Simulation summary

According to HSE06+D3, C2H5O3Re in P2_1/c (at a pressure of 3 GPa) has a largest O–ligand distance in the first coordination shell of 1.704 Å and a relative volume variation of -15.52 %.

At the DFT-HSE06 level, N-niobium(V) oxide (ε_biax = -1.2% in the (001) plane) shows a largest O–ligand distance in the first coordination shell of 1.986 Å and a strain component in the direction normal to (001) of 0.557 %.